Calculated properties

Q: What does HSE06 + SOC give for mobile electrons in Bi1 La3 O6 [R-3, rhombohedral] (remark: The electrons are so heavy that they may hop rather than move in bands, which the calculation assumes)?
A: The peak τ-scaled power factor σS²/τ at 300 K is 2.7 ×10¹⁰ W/(m K² s), the peak τ-scaled power factor σS²/τ at 600 K is 1.6 ×10¹⁰ W/(m K² s) and the peak τ-scaled power factor σS²/τ at 900 K is 1.2 ×10¹⁰ W/(m K² s).

Q: What does r2SCAN meta-GGA give for Ba3Sc2MoO9 [P-3m1]?
A: The hole Fröhlich parameter αh is 3.72, the polaron binding energy for holes is 276 meV and the ⟨ħω_LO⟩ is 70 meV.

Task: estimate the CCSD(T) embedded in RPA+ result for F(i) diffusion in zinc telluride (1- charge state) (remark: this method missed its lab check).
Answer: energy barrier for migration in three dimensions 0.96 eV

Q: What does MVS give for a neutral Zr-on-Hf antisite in Hf2Zr2C3 [P-1] (28-atom cell)?
A: The D(E) averaged from about 0.4 eV below to about 0.4 eV above EF is 0.307 states/eV per atom.

Task: estimate the HSE06 hybrid DFT result for Bi2 Fr2 Ga2 O1 [C2/m, monoclinic].
Answer: computed band gap 0.51 eV

Task: estimate the r2SCAN+rVV10 result for C20H16Br2CuN8O8 [P-1].
Answer: per-atom electron population of the occupied Cu(3d) states 9.3, centre of gravity of the occupied Cu 3d states with respect to the top of the valence band -2.36 eV, per-atom electron population of the occupied C(2p) states 2.4, centre of gravity of the occupied C 2p states with respect to the top of the valence band -5.66 eV, per-atom electron population of the occupied O(2p) states 4.6 and centre of gravity of the occupied O 2p states with respect to the top of the valence band -4.05 eV

Q: What does r2SCAN+U give for Co1 Cu1 F6 Ni1 [C2/c, monoclinic]?
A: The bulk modulus divided by modulus of rigidity is 2.85, the compressional wave velocity is 5.41 km s⁻¹, the transverse elastic wave velocity vt is 2.65 km s⁻¹, the average speed of sound is 2.97 km s⁻¹, the Debye temperature is 395 K and the lower limit of lattice thermal conductivity is 1.2 W m⁻¹ K⁻¹.

Task: estimate the HSE06 hybrid DFT result for In2 Se3 Te1 Zn1 [P1, triclinic].
Answer: computed Eg^dir 1.66 eV, computed Eg^SOC 1.54 eV and computed minimum direct band gap with spin-orbit coupling 1.54 eV